DFT results

orthorhombic VBiCaO₅ in No. 61 by r²SCAN shifted to the HSE06 gap -> long-wavelength limit of the optical refractive index n_∞ 2.07, ε_∞ 4.27, refractive index n (λ = 589 nm) 2.13, long-wavelength refractive-index anisotropy 0.014, optical birefringence at 589 nm 0.017, Abbe number 24
BiTeAt in P3m1 by r²SCAN+rVV10 -> NN Bi–Te separation 3.05 Å, NN Bi–At separation 3.34 Å
monoclinic SnBa₂SbAs in No. 11, n-type carriers by HSE06 with spin–orbit coupling -> absolute Seebeck coefficient S(T = 600 K) at doping level N = 1e+18 cm⁻³ -236 μV K⁻¹, absolute Seebeck coefficient S(T = 600 K) at doping level N = 1e+19 cm⁻³ -233 μV K⁻¹, absolute Seebeck coefficient S(T = 600 K) at doping level N = 1e+20 cm⁻³ -92 μV K⁻¹
P4/mmm FePd(001) on top of Fm-3m Co₂FeSi(100) by r²SCAN+rVV10 -> minimum distance across the interface d_min 2.46 Å
monoclinic CoSc₂Si₂ in No. 12 by r2SCAN -> θ_CW 102 K
triclinic C₆H₆GaIO₂ in No. 2 by r²SCAN+D3(BJ) -> electron band mass 2.82 m_0
R-3c InBO₃(10-11) on R-3c TeO₃(01-12) by r²SCAN+rVV10 with HSE06 band edges -> VBO (InBO₃ relative to TeO₃) 2.06 eV, CBO (InBO₃ relative to TeO₃) 3.68 eV
cubic ScAgFr₂Cl₆ in No. 225 by r²SCAN+rVV10 -> energy above hull (E_hull) 0.0 meV per atom, density 4.74 g/cm3, formation energy with SOC -2.148 eV/atom
monoclinic ZnMg₃Sr₆ in No. 11 by r2SCAN -> minimum Mg–Mg interatomic distance 3.23 Å, NN Sr–Zn separation 3.25 Å, NN Sr–Mg separation 3.46 Å
tetragonal Ti₂Si in No. 140 by r2SCAN -> formation energy per atom -0.71 eV/atom
orthorhombic Ru₂ThSiC in No. 63, Ru-99 Mossbauer data by r2SCAN -> Ru isomer shift relative to Ru metal -0.15 mm/s, nuclear quadrupole coupling constant of ruthenium -0.41 mm/s, V_zz(Ru) -5.27 ×10²¹ V/m², Ru quadrupolar asymmetry parameter η_Q 0.54
Hf2Nb2WC5 in R3m, N substituting for C (next to 3 Hf and 3 W), 1 in 20 by r²SCAN+D3(BJ)-ATM -> electronic DOS in a window of about ±0.4 eV centered on the Fermi energy 0.267 states/eV per atom
orthorhombic Mg₅Se₄S in No. 36, (310) surface plane by r2SCAN -> surface energy γ 0.55 J m⁻²
Mg2CdSe3 in Cc by TASK -> calculated TASK band gap indirectness (E_dir − E_g) 0.00 eV
tetragonal CuIr₄Y₂P₃ in No. 115 by r2SCAN -> interband imaginary permittivity ε″ at 0.5 eV 14, interband imaginary permittivity ε″ at 0.75 eV 21, interband imaginary permittivity ε″ at 1 eV 23, interband imaginary permittivity ε″ at 1.25 eV 27, interband imaginary permittivity ε″ at 1.5 eV 23, interband imaginary permittivity ε″ at 2 eV 19
interface between LaTaO₄ and GaN by r2SCAN (remark: a learned potential made the glass) -> density of the dielectric 6.990 g/cm3, ε_∞ of the gate dielectric 4.053